Calculated properties

MgZr3 (P4/mmm) by r2SCAN -> hull distance 35 meV atom⁻¹, E_coh per atom 4.67 eV atom⁻¹, DOS at EF 0.97 per eV per atom, bare electronic specific heat coefficient γ 9.20 mJ/(mol K²), mass density 5.34 g/cm3
CaFe2O4-type strontium scandate (SrSc2O4) by harmonic phonons in HSE06 (as a correction to r²SCAN's) -> vibrational contribution to the entropy at T = 298 K at the HSE06 level 130.2 J/(mol K), isochoric phonon heat capacity at 298 K (harmonic, HSE06 hybrid functional) 138.6 J/(mol K), upper edge divided by lower edge of the lowest-frequency gap in the HSE06 phonon spectrum (set to 1 without a gap) 1, highest Γ-point phonon frequency without LO-TO splitting (HSE06) 654 cm^-1, HSE06 imaginary soft-mode frequency (most negative value, 0 if none) 0 cm^-1, lowest ω_opt(Γ) from HSE06 (< 0 if imaginary) 89 cm^-1
RhV3S8 (C2) by r²SCAN+rVV10 -> hull distance 44 meV atom⁻¹, E_coh per atom 4.68 eV atom⁻¹, DOS at EF 0.02 per eV per atom, bare electronic specific heat coefficient γ 0.7 mJ/(mol K²), mass density 3.87 g/cm3
Ta4NbMo5 (P4/mmm) by r2SCAN -> hull distance 3 meV atom⁻¹, E_coh per atom 6.82 eV atom⁻¹, DOS at EF 0.59 per eV per atom, bare electronic specific heat coefficient γ 13.9 mJ/(mol K²), mass density 12.95 g/cm3, formation energy per atom including spin-orbit coupling -0.189 eV atom⁻¹
MgMnScO4 (P2/m) by PET-OMat, harmonic, at constant volume, on a structure that the potential relaxed and DFT didn't -> MLIP harmonic CV(298 K) 134.4 J/(mol K)
NaTlSb2TeS3 (P-1) by a learned potential, harmonic, on a structure that the potential relaxed and DFT didn't -> ω_upper/ω_lower of the lowest phonon gap (MLIP, 1 if none) 1.35, zero-point energy from a machine-learned potential 24.7 meV atom⁻¹, vibrational entropy at 298 K by a learned potential 338.4 J/(mol K)
Ruddlesden–Popper La4Co3O10 (P21/c) by r2SCAN -> hull distance 4 meV atom⁻¹, E_coh per atom 6.16 eV atom⁻¹, DOS at EF 0.06 per eV per atom, bare electronic specific heat coefficient γ 2.5 mJ/(mol K²), mass density 7.11 g/cm3
BaPdMoO6 (P312) by r2SCAN -> Cv (T = 50 K) 37.8 J/(mol K), Cv (T = 100 K) 77.4 J/(mol K), Cv (T = 200 K) 136.8 J/(mol K), Cv (T = 298 K) 171.9 J/(mol K), Cv (T = 600 K) 207.9 J/(mol K), Cv (T = 1000 K) 218.7 J/(mol K)
Ti8Mo2NiPt (I4/mmm), ε_biax = -1.5% in the (100) plane by PBEsol+DMFT -> Sommerfeld parameter γ 40.22 mJ/(mol K²)
Ni13Pt2 (P-1) by r²SCAN+DMFT at 600 K with a fixed double counting -> DMFT magnetic-ion character of the band-edge states (lesser of the two edge values, 0 if there is no gap or a broad band defines it) 0.00 %, electronic heat capacity coefficient by DMFT 170 mJ/(mol K²)
La6Sb2PSe3 (C2/m) by r²SCAN+rVV10 -> hull distance 25 meV atom⁻¹, E_coh per atom 5.51 eV atom⁻¹, DOS at EF 0.39 per eV per atom, bare electronic specific heat coefficient γ 11.0 mJ/(mol K²), mass density 6.15 g/cm3, formation energy per atom including spin-orbit coupling -1.962 eV atom⁻¹
Tm4B3C4 (P-1) by r2SCAN -> hull distance 0.0 meV atom⁻¹, DOS at EF 0.15 per eV per atom, bare electronic specific heat coefficient γ 4.0 mJ/(mol K²), mass density 8.84 g/cm3
Sr2Zn3Al4Sn (P-4m2) by r2SCAN -> hull distance 55 meV atom⁻¹, E_coh per atom 2.86 eV atom⁻¹, DOS at EF 0.26 per eV per atom, bare electronic specific heat coefficient γ 6.1 mJ/(mol K²), mass density 4.59 g/cm3, formation energy per atom including spin-orbit coupling -0.301 eV atom⁻¹
ScZr12In3 (P4/mmm) by r2SCAN -> hull distance 29 meV atom⁻¹, E_coh per atom 5.17 eV atom⁻¹, DOS at EF 0.98 per eV per atom, bare electronic specific heat coefficient γ 37.1 mJ/(mol K²), mass density 6.81 g/cm3
Ag7Ge (Fm-3m) by r2SCAN -> hull distance 69 meV atom⁻¹, E_coh per atom 2.93 eV atom⁻¹, DOS at EF 0.27 per eV per atom, bare electronic specific heat coefficient γ 5.20 mJ/(mol K²), mass density 9.92 g/cm3
Mg2Sc2Ni (I4/mmm) by PBEsol+DMFT -> Sommerfeld parameter γ 7.010 mJ/(mol K²)